Hg4SSeTe2 (space group Pm) was studied in SevenNet-0 (machine-learned potential), where its unit cell volume equals 263.7 Å³, its number of atoms in the cell equals 8 and its volume per atom equals 32.96 Å³.
Ti3Bi (space group I4/mcm) was studied in DFT-PBEsol, where its conventional cell volume equals 595.2 Å³, its number of formula units Z equals 8 and its volume per atom equals 18.60 Å³.
Within DFT-PBEsol, YSc2N3 (space group Immm) is found to have a conventional cell volume (Z = 2) of 146.7 Å³.
Cs4TlIBr4 (space group P-1) was studied in DFT-PBE, where its unit cell volume equals 995.4 Å³ and its number of atoms in the cell equals 20.
Within DFT-PBE, rock-salt VN (space group Fm-3m) is found to have a unit-cell volume (8 atoms) of 69.96 Å³ and a volume per atom of 8.745 Å³.
Within optB86b-vdW, α-Co (space group P63/mmc) is found to have a cell volume V (2 atoms) of 21.16 Å³ and a volume per atom of 10.58 Å³.
Pb2La2ZnW2O12 (space group R-3) was studied in CHGNet 0.3.0 (machine-learned potential), where its volume of the conventional unit cell (hexagonal axes, 57 atoms) equals 784.8 Å³.
K3Cr2P3S12 (space group P21/c) was studied in revPBE (remark: it relaxed far from the starting structure), where its volume of the conventional unit cell equals 2539 Å³ and its number of formula units Z equals 4.